First-principles data

Ca2PdAuAs2 (P-6m2, #187) by DFT (r2SCAN) => E_above_hull 0.0 meV atom⁻¹, cohesive energy (E_coh) 3.93 eV/atom, DOS at the Fermi level 0.21 per eV per atom, Sommerfeld constant without mass enhancement 3.00 mJ/(mol K²), D_calc 6.72 g/cm^3, formation energy per atom including spin-orbit coupling -1.032 eV/atom
Mg2Ir2Sn (C2/c, #15) by DFT (r2SCAN) => E_above_hull 102 meV atom⁻¹, cohesive energy (E_coh) 4.52 eV/atom, DOS at the Fermi level 0.20 per eV per atom, Sommerfeld constant without mass enhancement 2.30 mJ/(mol K²), D_calc 9.75 g/cm^3, formation energy per atom including spin-orbit coupling -0.321 eV/atom
LaPdSi2 (Cmcm, #63) by DFT (r2SCAN) => E_above_hull 16 meV atom⁻¹, cohesive energy (E_coh) 5.24 eV/atom, DOS at the Fermi level 0.37 per eV per atom, Sommerfeld constant without mass enhancement 3.52 mJ/(mol K²), D_calc 6.35 g/cm^3
La4MgGa (Pm) by DFT (r2SCAN) => E_above_hull 84 meV atom⁻¹, cohesive energy (E_coh) 3.59 eV/atom, DOS at the Fermi level 0.89 per eV per atom, Sommerfeld constant without mass enhancement 12.54 mJ/(mol K²), D_calc 5.93 g/cm^3
Tm3Cu4Ge4 (Immm, #71) by DFT (r2SCAN) => E_above_hull 0.0 meV atom⁻¹, DOS at the Fermi level 0.19 per eV per atom, Sommerfeld constant without mass enhancement 4.8 mJ/(mol K²), D_calc 9.41 g/cm^3
HfZr2Fe4As4 (Pm) by DFT (r2SCAN) => E_above_hull 95 meV atom⁻¹, cohesive energy (E_coh) 4.98 eV/atom, DOS at the Fermi level 0.28 per eV per atom, Sommerfeld constant without mass enhancement 7.3 mJ/(mol K²), D_calc 7.96 g/cm^3, formation energy per atom including spin-orbit coupling -0.624 eV/atom
Y2Co2Al (C2/c, #15) by DFT (r2SCAN) => E_above_hull 16 meV atom⁻¹, cohesive energy (E_coh) 4.52 eV/atom, DOS at the Fermi level 0.71 per eV per atom, Sommerfeld constant without mass enhancement 8.30 mJ/(mol K²), D_calc 5.71 g/cm^3
4Hb-tantalum disulfide (TaS2) by r²SCAN+rVV10 => E_above_hull 0.0 meV atom⁻¹, DOS at the Fermi level 0.41 per eV per atom, Sommerfeld constant without mass enhancement 2.88 mJ/(mol K²), D_calc 7.01 g/cm^3, formation energy per atom including spin-orbit coupling -1.200 eV/atom [observed: TaS2 (1T, P-3m1): Sommerfeld coefficient 1.401 mJ/(mol K²) (powder, quenched; linear fit, large low-T deviation, may include impurity contribution, low-temperature heat capacity); TaS2 (hexagonal): formation enthalpy -1.223 eV/atom (298 K); TaS2 (phase not stated): density 6.9 g/cm³]
HfZrNi2Ge4 (P4mm, #99) by DFT (r2SCAN) => E_above_hull 69 meV atom⁻¹, cohesive energy (E_coh) 5.16 eV/atom, DOS at the Fermi level 0.55 per eV per atom, Sommerfeld constant without mass enhancement 10.32 mJ/(mol K²), D_calc 8.81 g/cm^3, formation energy per atom including spin-orbit coupling -0.552 eV/atom
Y4Rh5In (P4/mmm, #123) by DFT (r2SCAN) => E_above_hull 44 meV atom⁻¹, cohesive energy (E_coh) 5.41 eV/atom, DOS at the Fermi level 0.42 per eV per atom, Sommerfeld constant without mass enhancement 10.0 mJ/(mol K²), D_calc 8.51 g/cm^3
Ag5Au4Sn (P-1, #2) by DFT (r2SCAN) => E_above_hull 30 meV atom⁻¹, cohesive energy (E_coh) 3.18 eV/atom, DOS at the Fermi level 0.28 per eV per atom, Sommerfeld constant without mass enhancement 6.6 mJ/(mol K²), D_calc 13.39 g/cm^3, formation energy per atom including spin-orbit coupling -0.048 eV/atom
La10Ga3Te3 (P-62m) by DFT (r2SCAN) => E_above_hull 78 meV atom⁻¹, cohesive energy (E_coh) 4.32 eV/atom, DOS at the Fermi level 0.83 per eV per atom, Sommerfeld constant without mass enhancement 31.5 mJ/(mol K²), D_calc 6.40 g/cm^3, formation energy per atom including spin-orbit coupling -0.903 eV/atom